According to PBEsol, Ag₄Pd₂InSb (Immm, #71) has a volume of the conventional unit cell of 280.0 Å³ and a number of formula units Z of 2.
According to N12, Sn₃STe₂ (Cm, #8) has a volume of the conventional unit cell of 354.7 Å³ and a number of formula units Z of 2.